1. SrMg2InGe (space group I4mm): PET-OMAD-S (machine-learned potential) unit cell volume 249.4 Å³, number of formula units Z 2
2. YbCdPb (space group P-62m, no. 189): r2SCAN volume of the conventional unit cell (9 atoms) 243.6 Å³, volume per atom 27.07 Å³
3. NbTa2Al6 (space group C222, no. 21): MACE-MPA-0 (machine-learned potential) cell volume V (18 atoms) 300.5 Å³
4. K3TaNb2B6O18 (space group Pmn21, no. 31): r2SCAN volume of the unit cell (60 atoms) 811.2 Å³
5. Ga2SeS (space group P63mc): MACE-MPA-0+D3(BJ) (machine-learned potential) unit cell volume (8 atoms) 189.0 Å³
6. In3Ga2AlSb6 (space group Cm): PBE unit-cell volume (24 atoms) 796.0 Å³, volume per atom 33.17 Å³
7. Ga2HgSn (space group Cm, no. 8): r2SCAN cell volume V (Z = 2) 180.1 Å³, volume per atom 22.51 Å³
8. K2Br (space group P63/mmc): r2SCAN+rVV10 cell volume (Z = 2) 286.7 Å³
9. Y2CrO6 (space group C2/c, no. 15): r2SCAN unit-cell volume (Z = 4) 441.4 Å³
10. NbRhAuZn (space group I-4m2): PET-OMat-S (machine-learned potential) volume of the conventional unit cell (Z = 2) 127.0 Å³
11. LiRaB3S6 (space group Cc): r2SCAN volume of the conventional unit cell (44 atoms) 1028 Å³
12. PdGa7 (space group Fm-3m, no. 225): SG4 unit cell volume 522.1 Å³, number of atoms in the cell 32, volume per atom 16.32 Å³
13. Y2BiO5 (space group P-1, no. 2): r2SCAN+rVV10 conventional cell volume 459.8 Å³, number of formula units Z 4
14. perovskite EuMnO3: revPBE+D3 cell volume 224.4 Å³, number of formula units Z 4
15. NbRuMo (space group P3m1, no. 156): r2SCAN cell volume 47.06 Å³, number of formula units Z 1
16. CaRhZn2 (space group Pnma, no. 62): r2SCAN unit cell volume 601.3 Å³, number of atoms in the cell 32
17. ZnO (space group P6422, no. 181): PBE+D3(BJ) volume of the conventional unit cell (Z = 3) 65.11 Å³
18. SnPbS2 (space group Fd-3m, no. 227): MACE-MPA-0 (machine-learned potential) cell volume 1676 Å³, number of atoms in the cell 64, volume per atom 26.18 Å³
19. KMnF4 (space group R-3, no. 148): r2SCAN+U unit-cell volume (hexagonal axes) 819.2 Å³, number of formula units Z 9
20. CdZnSeTe (space group P3m1, no. 156): PBE unit cell volume (4 atoms) 118.7 Å³, volume per atom 29.67 Å³
21. WRuNi2 (space group I-4m2, no. 119): PET-OMat-S (machine-learned potential) conventional cell volume (8 atoms) 102.8 Å³
22. α-ThSi2-type LaSi2: r2SCAN cell volume (12 atoms) 262.0 Å³, volume per atom 21.84 Å³
23. HfSnSSe3 (space group P3m1, no. 156): PBE+D3(BJ) unit cell volume 144.8 Å³, number of atoms in the cell 6, volume per atom 24.13 Å³
24. Cu6SnWSeS7 (space group R3m, no. 160): PBEsol volume of the conventional unit cell (hexagonal axes, 48 atoms) 946.8 Å³
25. SrAlZn2Si2 (space group P-3m1): PBEsol conventional cell volume (6 atoms) 111.7 Å³
26. IrZrTe4 (space group P2/m, no. 10): rVV10 conventional cell volume (Z = 1) 173.4 Å³
27. Nb2Bi (space group P4/nmm, no. 129): r2SCAN conventional cell volume 137.9 Å³, number of formula units Z 2
28. BaCdO2 (space group P3121, no. 152): r2SCANh volume of the unit cell (12 atoms) 233.8 Å³, volume per atom 19.48 Å³
29. CuBSeS (space group Cc): r2SCAN unit cell volume 246.7 Å³, number of atoms in the cell 16, volume per atom 15.42 Å³
30. Pb7SnSe8 (space group Fm-3m): r2SCAN unit-cell volume (Z = 4) 1870 Å³
31. Pb2Bi2O4Te (space group I4/mmm, no. 139): r2SCAN+rVV10 unit-cell volume (18 atoms) 358.2 Å³
32. Ba3SiBr2 (space group C2/m, no. 12): r2SCAN+rVV10 volume of the unit cell 934.8 Å³, number of formula units Z 4